Compound & Space group & Method & Result \\
\hline
V$_6$Ga$_2$C & I4/mmm & DFT-r2SCAN & E above hull 62 meV atom⁻¹; cohesive energy (E$_{coh}$) 4.93 eV atom⁻¹; D(E$_F$) 0.42 per eV per atom; band value of the electronic specific heat coefficient 9.00 mJ/(mol K²); crystallographic density D$_x$ 6.59 g/cm^3 \\
TaPt8Al2 & C2/m & DFT-r2SCAN & E above hull 73 meV atom⁻¹; cohesive energy (E$_{coh}$) 6.24 eV atom⁻¹; D(E$_F$) 0.58 per eV per atom; band value of the electronic specific heat coefficient 15.0 mJ/(mol K²); crystallographic density D$_x$ 17.91 g/cm^3; formation energy with SOC -0.702 eV atom⁻¹ \\
MgTiCu$_4$Ga$_2$ & P4/mmm & DFT-r2SCAN & E above hull 60 meV atom⁻¹; cohesive energy (E$_{coh}$) 3.66 eV atom⁻¹; D(E$_F$) 0.28 per eV per atom; band value of the electronic specific heat coefficient 5.20 mJ/(mol K²); crystallographic density D$_x$ 7.17 g/cm^3 \\
Zr$_5$Zn$_3$ & P4/mmm & DFT-r2SCAN & E above hull 13 meV atom⁻¹; cohesive energy (E$_{coh}$) 4.34 eV atom⁻¹; D(E$_F$) 0.78 per eV per atom; band value of the electronic specific heat coefficient 14.72 mJ/(mol K²); crystallographic density D$_x$ 6.81 g/cm^3 \\
Zr$_2$CuAl$_3$ & R$\bar{3}$m & DFT-r2SCAN & E above hull 0.0 meV atom⁻¹; cohesive energy (E$_{coh}$) 4.91 eV atom⁻¹; D(E$_F$) 0.52 per eV per atom; band value of the electronic specific heat coefficient 7.38 mJ/(mol K²); crystallographic density D$_x$ 5.35 g/cm^3 \\
MgTi$_2$W & P4/mmm & DFT-r2SCAN & E above hull 84 meV atom⁻¹; cohesive energy (E$_{coh}$) 4.70 eV atom⁻¹; D(E$_F$) 0.88 per eV per atom; band value of the electronic specific heat coefficient 8.28 mJ/(mol K²); crystallographic density D$_x$ 7.10 g/cm^3; formation energy with SOC 0.068 eV atom⁻¹ \\
Ni5SnGe & P4/mmm & DFT-r2SCAN & E above hull 57 meV atom⁻¹; cohesive energy (E$_{coh}$) 4.50 eV atom⁻¹; D(E$_F$) 0.19 per eV per atom; band value of the electronic specific heat coefficient 3.22 mJ/(mol K²); crystallographic density D$_x$ 9.01 g/cm^3; formation energy with SOC -0.159 eV atom⁻¹ \\
Nb$_3$Rh$_4$Zn & Pmma & DFT-r2SCAN & E above hull 59 meV atom⁻¹; cohesive energy (E$_{coh}$) 5.78 eV atom⁻¹; D(E$_F$) 0.57 per eV per atom; band value of the electronic specific heat coefficient 10.72 mJ/(mol K²); crystallographic density D$_x$ 10.37 g/cm^3 \\
FeCoPt$_2$ & Cmmm & DFT-r2SCAN & E above hull 34 meV atom⁻¹; cohesive energy (E$_{coh}$) 5.45 eV atom⁻¹; D(E$_F$) 0.62 per eV per atom; band value of the electronic specific heat coefficient 5.88 mJ/(mol K²); crystallographic density D$_x$ 15.35 g/cm^3; formation energy with SOC -0.245 eV atom⁻¹ \\
NaU$_2$Se$_6$ & Immm & r2SCAN+rVV10 & E above hull 7 meV atom⁻¹; cohesive energy (E$_{coh}$) 4.57 eV atom⁻¹; D(E$_F$) 0.12 per eV per atom; band value of the electronic specific heat coefficient 2.61 mJ/(mol K²); crystallographic density D$_x$ 7.08 g/cm^3; formation energy with SOC -1.308 eV atom⁻¹ \\
Pd$_7$CuSb$_2$ & I4/mmm & DFT-r2SCAN & E above hull 86 meV atom⁻¹; cohesive energy (E$_{coh}$) 4.05 eV atom⁻¹; D(E$_F$) 0.35 per eV per atom; band value of the electronic specific heat coefficient 8.3 mJ/(mol K²); crystallographic density D$_x$ 10.17 g/cm^3; formation energy with SOC -0.273 eV atom⁻¹ \\
CoSbAs & Pmn21 & DFT-r2SCAN & E above hull 63 meV atom⁻¹; cohesive energy (E$_{coh}$) 3.53 eV atom⁻¹; D(E$_F$) 0.28 per eV per atom; band value of the electronic specific heat coefficient 2.01 mJ/(mol K²); crystallographic density D$_x$ 7.99 g/cm^3; formation energy with SOC -0.149 eV atom⁻¹ \\
Ta$_3$AsTe$_3$ & P6$_3$/m & DFT-r2SCAN & E above hull 28 meV atom⁻¹; cohesive energy (E$_{coh}$) 5.25 eV atom⁻¹; D(E$_F$) 0.24 per eV per atom; band value of the electronic specific heat coefficient 3.92 mJ/(mol K²); crystallographic density D$_x$ 9.94 g/cm^3; formation energy with SOC -0.452 eV atom⁻¹ \\
Ba$_2$PtAuIn$_4$ & Amm2 & DFT-r2SCAN & E above hull 18 meV atom⁻¹; cohesive energy (E$_{coh}$) 3.55 eV atom⁻¹; D(E$_F$) 0.52 per eV per atom; band value of the electronic specific heat coefficient 9.76 mJ/(mol K²); crystallographic density D$_x$ 8.35 g/cm^3; formation energy with SOC -0.701 eV atom⁻¹ \\
MgNb$_3$Ru$_4$ & I4/mmm & DFT-r2SCAN & E above hull 0.0 meV atom⁻¹; cohesive energy (E$_{coh}$) 6.14 eV atom⁻¹; D(E$_F$) 0.41 per eV per atom; band value of the electronic specific heat coefficient 7.84 mJ/(mol K²); crystallographic density D$_x$ 9.53 g/cm^3 \\
NiCuAu$_2$ & Cmmm & DFT-r2SCAN & E above hull 62 meV atom⁻¹; cohesive energy (E$_{coh}$) 3.82 eV atom⁻¹; D(E$_F$) 0.32 per eV per atom; band value of the electronic specific heat coefficient 3.00 mJ/(mol K²); crystallographic density D$_x$ 15.07 g/cm^3; formation energy with SOC 0.010 eV atom⁻¹ \\
Sc$_3$Mn$_3$Ge$_2$Si & P$\bar{6}$2m & DFT-r2SCAN & E above hull 0.0 meV atom⁻¹; cohesive energy (E$_{coh}$) 4.50 eV atom⁻¹; D(E$_F$) 0.57 per eV per atom; band value of the electronic specific heat coefficient 12.06 mJ/(mol K²); crystallographic density D$_x$ 5.17 g/cm^3 \\
Y2AuIn3 & Pmm2 & DFT-r2SCAN & E above hull 61 meV atom⁻¹; cohesive energy (E$_{coh}$) 3.81 eV atom⁻¹; D(E$_F$) 0.52 per eV per atom; band value of the electronic specific heat coefficient 7.32 mJ/(mol K²); crystallographic density D$_x$ 8.22 g/cm^3; formation energy with SOC -0.679 eV atom⁻¹ \\
Y$_2$ScAs$_3$ & P$\bar{3}$m1 & DFT-r2SCAN & E above hull 15 meV atom⁻¹; cohesive energy (E$_{coh}$) 5.21 eV atom⁻¹; D(E$_F$) 0.09 per eV per atom; band value of the electronic specific heat coefficient 1.26 mJ/(mol K²); crystallographic density D$_x$ 5.32 g/cm^3 \\
Pt$_2$Ge$_3$ & P2$_1$/m & DFT-r2SCAN & E above hull 50 meV atom⁻¹; cohesive energy (E$_{coh}$) 4.96 eV atom⁻¹; D(E$_F$) 0.33 per eV per atom; band value of the electronic specific heat coefficient 3.90 mJ/(mol K²); crystallographic density D$_x$ 11.09 g/cm^3; formation energy with SOC -0.339 eV atom⁻¹ \\
Ti$_2$Ta$_4$V & P$\bar{1}$ & DFT-r2SCAN & E above hull 81 meV atom⁻¹; cohesive energy (E$_{coh}$) 6.50 eV atom⁻¹; D(E$_F$) 1.15 per eV per atom; band value of the electronic specific heat coefficient 18.90 mJ/(mol K²); crystallographic density D$_x$ 11.94 g/cm^3; formation energy with SOC 0.042 eV atom⁻¹ \\
Ta2CoAl3 & P63/mmc & DFT-r2SCAN & E above hull 0.0 meV atom⁻¹; cohesive energy (E$_{coh}$) 5.67 eV atom⁻¹; D(E$_F$) 0.45 per eV per atom; band value of the electronic specific heat coefficient 6.36 mJ/(mol K²); crystallographic density D$_x$ 9.52 g/cm^3; formation energy with SOC -0.440 eV atom⁻¹ \\
La2Ir4GaAs3 & P-4m2 & DFT-r2SCAN & E above hull 30 meV atom⁻¹; cohesive energy (E$_{coh}$) 5.66 eV atom⁻¹; D(E$_F$) 0.57 per eV per atom; band value of the electronic specific heat coefficient 13.4 mJ/(mol K²); crystallographic density D$_x$ 11.99 g/cm^3; formation energy with SOC -0.863 eV atom⁻¹ \\
TaCo4Ir & F-43m & DFT-r2SCAN & E above hull 16 meV atom⁻¹; cohesive energy (E$_{coh}$) 5.87 eV atom⁻¹; D(E$_F$) 0.87 per eV per atom; band value of the electronic specific heat coefficient 12.24 mJ/(mol K²); crystallographic density D$_x$ 13.68 g/cm^3; formation energy with SOC -0.204 eV atom⁻¹ \\
Ca$_2$CoCu$_3$Ge$_4$ & P$\bar{4}$m2 & DFT-r2SCAN & E above hull 50 meV atom⁻¹; cohesive energy (E$_{coh}$) 3.97 eV atom⁻¹; D(E$_F$) 0.37 per eV per atom; band value of the electronic specific heat coefficient 8.8 mJ/(mol K²); crystallographic density D$_x$ 6.02 g/cm^3 \\
TiMoPt$_2$ & P4/mmm & DFT-r2SCAN & E above hull 88 meV atom⁻¹; cohesive energy (E$_{coh}$) 6.07 eV atom⁻¹; D(E$_F$) 0.52 per eV per atom; band value of the electronic specific heat coefficient 4.88 mJ/(mol K²); crystallographic density D$_x$ 14.66 g/cm^3; formation energy with SOC -0.648 eV atom⁻¹ \\
Hf$_6$Pd$_7$Ga$_{16}$ & Fm$\bar{3}$m & DFT-r2SCAN & E above hull 52 meV atom⁻¹; cohesive energy (E$_{coh}$) 4.43 eV atom⁻¹; D(E$_F$) 0.16 per eV per atom; band value of the electronic specific heat coefficient 11.0 mJ/(mol K²); crystallographic density D$_x$ 10.34 g/cm^3; formation energy with SOC -0.552 eV atom⁻¹ \\
Co4Ga3Ge & P4/mmm & DFT-r2SCAN & E above hull 52 meV atom⁻¹; cohesive energy (E$_{coh}$) 4.03 eV atom⁻¹; D(E$_F$) 0.34 per eV per atom; band value of the electronic specific heat coefficient 6.48 mJ/(mol K²); crystallographic density D$_x$ 9.16 g/cm^3 \\
Hf$_2$ZrNi$_2$Pd$_2$As$_4$ & Pm & DFT-r2SCAN & E above hull 10 meV atom⁻¹; cohesive energy (E$_{coh}$) 5.16 eV atom⁻¹; D(E$_F$) 0.11 per eV per atom; band value of the electronic specific heat coefficient 2.9 mJ/(mol K²); crystallographic density D$_x$ 9.59 g/cm^3; formation energy with SOC -0.848 eV atom⁻¹ \\
SrRh2Sb2 & P4/nmm & DFT-r2SCAN & E above hull 0.0 meV atom⁻¹; cohesive energy (E$_{coh}$) 4.34 eV atom⁻¹; D(E$_F$) 0.50 per eV per atom; band value of the electronic specific heat coefficient 5.95 mJ/(mol K²); crystallographic density D$_x$ 8.06 g/cm^3 \\
Mn$_4$Au$_2$CN & P$\bar{3}$m1 & DFT-r2SCAN & E above hull 122 meV atom⁻¹; cohesive energy (E$_{coh}$) 4.30 eV atom⁻¹; D(E$_F$) 0.33 per eV per atom; band value of the electronic specific heat coefficient 6.16 mJ/(mol K²); crystallographic density D$_x$ 10.39 g/cm^3; formation energy with SOC -0.286 eV atom⁻¹ \\
Ca$_3$Ni$_4$Ge$_4$ & Immm & DFT-r2SCAN & E above hull 27 meV atom⁻¹; cohesive energy (E$_{coh}$) 4.22 eV atom⁻¹; D(E$_F$) 0.54 per eV per atom; band value of the electronic specific heat coefficient 14.0 mJ/(mol K²); crystallographic density D$_x$ 5.40 g/cm^3 \\